Calculated properties

Crystal & Symmetry & System & Theory & Lowest optical phonon at the zone centre (negative if imaginary) [cm⁻¹] \\
\hline
AgBiF$_4$ & I4$_1$/amd & ε$_{biax}$ = +2.4% in the (001) plane, all other strains zero & PBEsol & -31.15 \\
BeZn$_3$Hg$_2$S$_5$Se & Cm & - & PET-MAD-S 1.6 (machine-learned potential) & 14.95 \\
MgPd2Zn3 & P6/mmm & - & vdW-DF-C09 & 23.30 \\
La3Zn2Ga & P4/mmm & - & PBEsol & 62.81 \\
CaAuZn$_2$Sn & I4mm & - & HISS & 58.27 \\